Simulation summary

crystal & space group & theory & remark & result \\
\hline
monoclinic Hg3S2Te2Zn & Cm, No. 8 & PET-OMAD-S (machine-learned potential) & - & unit cell volume (16 atoms) 446.9 Å³ \\
MgIrZn4 & P6/mmm & DFT-r2SCAN & - & unit cell volume 86.64 Å³; number of atoms in the cell 6 \\
monoclinic Lu5NaS8 & C2/m, No. 12 & DFT-r2SCAN & - & volume of the unit cell 652.7 Å³; number of atoms in the cell 28 \\
tetragonal CoLaPtSi2 & P4/nmm, No. 129 & DFT-r2SCAN & - & volume of the conventional unit cell (Z = 2) 172.5 Å³ \\
monoclinic As3Ca2Pd9 & C2/c, No. 15 & DFT-r2SCAN & - & conventional cell volume (56 atoms) 940.8 Å³ \\
cubic CoV3 & Pm-3n, No. 223 & DFT-r2SCAN & - & unit cell volume (8 atoms) 98.62 Å³; volume per atom 12.33 Å³ \\
rhombohedral Ga5N3P2 & R3m, No. 160 & PET-OMat-S (machine-learned potential) & - & cell volume V (hexagonal axes) 453.0 Å³; number of atoms in the cell 30 \\
cubic Br4Cs3Rb & Pm-3m, No. 221 & HSEsol & - & volume of the unit cell 362.3 Å³; number of formula units Z 1; volume per atom 45.29 Å³ \\
tetragonal C2SiTa & P-4m2, No. 115 & PET-MAD-S 1.6 (machine-learned potential) & - & volume of the unit cell (4 atoms) 48.85 Å³ \\
orthorhombic NbNiSi4V2 & Pmm2, No. 25 & DFT-PBEsol & - & unit cell volume (Z = 1) 105.1 Å³; volume per atom 13.14 Å³ \\
orthorhombic Ag2PdSn & Pmn2_1, No. 31 & PET-MAD-S 1.6 (machine-learned potential) & - & unit-cell volume 141.8 Å³; number of atoms in the cell 8 \\
La2ZnO2Te2 & P-4m2 & HSEsol & - & conventional cell volume 160.6 Å³; number of formula units Z 1 \\
rutile-type CuF2 & P4_2/mnm, No. 136 & SevenNet-0 (machine-learned potential) & - & volume of the conventional unit cell 69.49 Å³; number of atoms in the cell 6; volume per atom 11.58 Å³ \\
tetragonal Fe2LaP2 & I4/mmm, No. 139 & DFT-PBE & - & unit cell volume (10 atoms) 159.1 Å³ \\
orthorhombic Cl2Cs3ORb & Immm, No. 71 & r²SCAN+rVV10 & - & volume of the unit cell (14 atoms) 522.6 Å³ \\
tetragonal Ga2Mg3O6 & I4/mmm, No. 139 & DFT-r2SCAN & - & cell volume V (22 atoms) 236.1 Å³ \\
tetragonal MoRu2Si3 & P4/mmm, No. 123 & DFT-PBEsol & - & unit cell volume (Z = 1) 76.63 Å³ \\
orthorhombic BCo2Fe & Cmcm, No. 63 & DFT-r2SCAN & - & cell volume 151.8 Å³; number of formula units Z 4 \\
tetragonal Cu6NiSn & P4/nmm, No. 129 & DFT-r2SCAN & - & cell volume (Z = 2) 199.5 Å³ \\
rhombohedral FSiSr & R-3m, No. 166 & DFT (LDA) & - & conventional cell volume (hexagonal axes) 342.2 Å³; number of formula units Z 6; volume per atom 19.01 Å³ \\
hexagonal S4Se4W3Zr & P-6m2, No. 187 & GFN1-xTB (tight binding) & doubtful: it relaxed to a cell whose proportions differ from the given one's by over 8% & unit cell volume (12 atoms) 228.5 Å³ \\
monoclinic O5Re2 & C2/c, No. 15 & DFT-PBE & - & cell volume (Z = 4) 321.2 Å³; volume per atom 11.47 Å³ \\
tetragonal CdS2Se3Zn4 & I-4m2, No. 119 & r²SCAN-L & - & volume of the unit cell (20 atoms) 452.7 Å³; volume per atom 22.63 Å³ \\
orthorhombic BiLi6O8Ta & Fmm2, No. 42 & r²SCAN+SOC & - & volume of the conventional unit cell (Z = 8) 1248 Å³; volume per atom 9.746 Å³ \\